DFT results

r2SCAN run on rhombohedral AuMg₄Sn [#166] finished: density of states at the Fermi level = 0.37 per eV per atom
r2SCAN run on tetragonal Ag₄SrY₃ [#123] finished: density of states at the Fermi level = 0.66 per eV per atom
r2SCAN run on tetragonal Ir₂Si₂U [#139] finished: density of states at the Fermi level = 0.38 per eV per atom
r2SCAN run on tetragonal BaIn₃Pt [#129] finished: density of states at the Fermi level = 0.53 per eV per atom